Calculated properties

crystal & symmetry & functional & result \\
\hline
BaCaNb$_{2}$B$_{8}$ & Immm & BEEF-vdW & volume of the conventional unit cell 271.3 Å³; number of formula units Z 2 \\
PtAu$_{2}$Al$_{6}$ & I4/mmm & DFT (r2SCAN) & volume of the conventional unit cell (18 atoms) 320.4 Å³ \\
Cs$_{2}$CoO$_{3}$ & Cmcm & hybrid DFT (HSE06) & volume of the conventional unit cell 544.1 Å³; number of atoms in the cell 24 \\
Zn$_{2}$GaPN$_{4}$ & I$\bar{4}$ & hybrid DFT (HSE06) & volume of the conventional unit cell 169.9 Å³; number of formula units Z 2 \\